* PtAu2Sn8 (#12), 119Sn Mössbauer spectrum: r²SCAN mean isomer shift against CaSnO3 or SnO2 2.39 mm/s
* Nb12VSn3 (#47), 119Sn Mössbauer spectrum: r²SCAN mean isomer shift against CaSnO3 or SnO2 1.42 mm/s
* La2Rh3Sn5 (#72), 119Sn Mössbauer spectrum: r²SCAN mean isomer shift against CaSnO3 or SnO2 1.80 mm/s
* Pr3Rh4Sn13 (#223), 119Sn Mössbauer spectrum: r²SCAN mean isomer shift against CaSnO3 or SnO2 2.15 mm/s